Within DFT (r2SCAN), Ag2GeS3 (Cmc21) is found to have a volume of the conventional unit cell (Z = 4) of 535.2 Å³.

Within DFT (LDA), zinc sulphate (F-43m) is found to have a volume of the conventional unit cell (Z = 4) of 461.2 Å³ and a volume per atom of 19.22 Å³.

Within DFT-PBEsol, NiPd2RhFe4 (P4/mmm) is found to have a volume of the conventional unit cell of 100.0 Å³ and a number of atoms in the cell of 8.

CuGdO3 (Pnma) was studied in DFT (r2SCAN), where its volume of the conventional unit cell equals 232.2 Å³ and its number of formula units Z equals 4.

Within DFT (r2SCAN), Cr6Ti5HfC9 (Cm) is found to have a volume of the conventional unit cell of 452.8 Å³, a number of atoms in the cell of 42 and a volume per atom of 10.78 Å³.

Mo3W (R-3m) was studied in DFT (r2SCAN), where its volume of the conventional unit cell (hexagonal axes) equals 188.6 Å³ and its number of formula units Z equals 3.

Tl7Rb3S5 (P1) was studied in DFT-PBEsol, where its volume of the conventional unit cell equals 459.3 Å³ and its number of formula units Z equals 1.

Ta2MoCo6Al3 (P4/mmm) was studied in DFT-PBEsol, where its volume of the conventional unit cell equals 147.0 Å³ and its number of atoms in the cell equals 12.

Within hybrid DFT (HSE06), Cu2ZnGeTeS3 (Cm) is found to have a volume of the conventional unit cell (16 atoms) of 333.1 Å³.

Pd5Hg (Cmmm) was studied in MS-PBEl, where its volume of the conventional unit cell equals 186.5 Å³, its number of formula units Z equals 2 and its volume per atom equals 15.55 Å³.

Within PET-MAD-S 1.6 (machine-learned potential), TaHf3C4 (P-43m) is found to have a volume of the conventional unit cell of 122.9 Å³ and a number of atoms in the cell of 8.

Hg3ZnSe4 (R3m) was studied in SevenNet-0 (machine-learned potential), where its volume of the conventional unit cell (hexagonal axes, 24 atoms) equals 695.0 Å³.